Simulation summary

TiMn4Al (F-43m), -1.5% biaxial strain in the (111) plane
functional: CHGNet 0.3.0 (machine-learned potential)
volume per atom: 12 Å^3/atom

I$\bar{4}$2d AgInSe$_{2}$ (110) covered by Aea2 Si$_{2}$CN$_{4}$ (100)
functional: r2SCAN+rVV10 with HSE06 band edges
valence band offset of the film with respect to the substrate: -1.11 eV
conduction band offset of the film with respect to the substrate: 3.77 eV

Dy2OS2 (Pnma), Dy vacancy, site 4c at 0.16 0.25 0.76, in the growth that favours it most
functional: r2SCAN with HSE06 band edges
remark: further charges may be stable
defect formation energy at mid-gap: 2.14 eV

C15b Laves phase MgCu$_{4}$Sn
functional: PBEsol+SOC
energy of the highest-frequency phonon mode: 39 meV

orthorhombic KLiUS$_{3}$ (Cmcm)
functional: r2SCAN meta-GGA
average volume of potassium atoms by Bader partitioning: 22.2 Å^3
average volume of lithium atoms by Bader partitioning: 3.3 Å^3
average volume of uranium atoms by Bader partitioning: 19.9 Å^3
average volume of sulfur atoms by Bader partitioning: 34.4 Å^3

Zr3Ru2NiGa3 (P-62m)
functional: PET-OMat-S (machine-learned potential)
formation energy: -0.6 eV per atom

cubic Ni$_{6}$Pd$_{2}$N (Fm$\bar{3}$m)
functional: r2SCAN+SOC
spin magnetisation: 0.49 T

hexagonal La$_{2}$B$_{3}$Cl (P$\bar{6}$m2)
functional: r2SCAN meta-GGA
unscreened plasma energy of the conduction electrons: 1.71 eV
lowest-energy plasmon: 12.41 eV
solar absorptance α$_{s}$ (opaque): 57 %
daylight transmission at 10 nm thickness: 38 %
width of the hyperbolic region: 0.00 eV
mean ε2 over 800–2500 nm (interband only, no Drude term): 18

C13H9Cl2N5O2S (P-1)
functional: r2SCAN+rVV10
d$_{NN}$(C–Cl): 1.72 Å

Rh (001) coating on Bi$_{2}$O$_{3}$ ($\bar{1}$01)
functional: r2SCAN+rVV10 with HSE06 band edges
Schottky barrier Φ$_{n}$: 1.65 eV

hexagonal Nb$_{2}$CoAl$_{3}$ (P6$_{3}$/mmc)
functional: r2SCAN meta-GGA
volume-normalised absorption cross-section of a small spherical particle in water over 400–700 nm: 12 μm²/μm³
volume-normalised absorption cross-section of a small spherical particle in water over 700–1350 nm: 4.8 μm²/μm³

monoclinic AgBO$_{2}$ (silver metaborate) (Cc)
functional: r2SCAN meta-GGA
remark: signs depend on the cell's orientation
SHG coefficient d$_{33}$: -2.04 pm/V
SHG coefficient d$_{32}$: 1.96 pm/V
SHG coefficient d$_{11}$: -1.43 pm/V
SHG coefficient d$_{13}$: -0.43 pm/V
SHG coefficient d$_{12}$: 0.33 pm/V
SHG coefficient d$_{31}$: -0.21 pm/V

La4Ni2GaGe4 (C2/m)
functional: r2SCAN meta-GGA
real relative permittivity (n² − k²) at 633 nm: 1.5
imaginary dielectric function ε$_{2}$(633 nm): 20

layered LiFe(SO$_{4}$)(OH)
functional: r2SCAN+U
AFM ordering temperature (T$_{N}$): 44 K
mean-field ordering temperature: 102 K
asymptotic Curie temperature: -79 K
magnon band width: 15 meV
spin-wave velocity along the fastest direction: 5.2 km/s

hexagonal ZrSe$_{2}$ (zirconium diselenide) (P6$_{3}$mc)
functional: r2SCAN+rVV10
hull distance: 6 meV atom⁻¹
cohesion energy: 5.36 eV per atom
ρ$_{calc}$: 5.30 g/cm3
measured: ZrSe2 (P-3m1): cohesive energy = 5.09 eV per atom (heats of formation); ZrSe2 (hexagonal, P-3m1): density = 5.48 g/cm³

Ag5Te2Se2 (C2/m)
functional: r2SCAN+rVV10
V$_{zz}$ at the Te nucleus: 48.0 ×10²¹ V/m²
η$_{Q}$(Te): 0.08
V$_{zz}$ at the Se nucleus: 14.1 ×10²¹ V/m²
η$_{Q}$(Se): 0.06

cubic NbCoPb (F$\bar{4}$3m)
functional: r2SCAN meta-GGA
m$_{h}$* (harmonic average over directions): 1.263 m0

tetragonal Au$_{3}$Pd$_{4}$ (I4/mmm)
functional: GGA-PBEsol
volume per atom: 16 Å^3/atom

orthorhombic IrGeP (Pmn2$_{1}$)
functional: r2SCAN meta-GGA
volume per atom: 16 Å^3/atom

orthorhombic K$_{3}$Mg$_{2}$Br$_{7}$ (Cmmm)
functional: r2SCAN+rVV10 shifted to the HSE06 gap
static index of refraction (electronic only): 1.74
electronic dielectric constant: 3.04
index of refraction n for 589 nm light: 1.78
birefringence in the long-wavelength limit: 0.008
double refraction for 589 nm light: 0.008
Abbe number V$_{d}$: 34

rhombohedral SrMg$_{2}$Zn$_{2}$Ge$_{2}$ (R$\bar{3}$m)
functional: r2SCAN meta-GGA
ρλ product along the least favorable axis: 44.9 ×10⁻¹⁶ Ω m²

triclinic Sr$_{2}$OsO$_{5}$(OH) (P1)
functional: r2SCAN meta-GGA
hull distance: 0.0 meV atom⁻¹
cohesion energy: 5.13 eV per atom
ρ$_{calc}$: 5.79 g/cm3
E$_{form}$ (SOC): -2.020 eV per atom

Fm-3m Cu(100) on P21 HfZrO4(001) [ferroelectric hafnia (100)]
functional: r2SCAN+rVV10
minimum interfacial distance: 2.03 Å
interface dipole Δ: 0.20 eV

amorphous Si95Al5 oxynitride with 85% N
functional: r2SCAN+rVV10
remark: a learned potential made the glass
Cahill minimum lattice thermal conductivity at 300 K: 1.5 W/m-K
Cahill-Pohl minimum thermal conductivity at high temperature: 2.3 W/m-K
longitudinal sound speed c$_{L}$: 9.64 km/s
transverse acoustic velocity: 5.56 km/s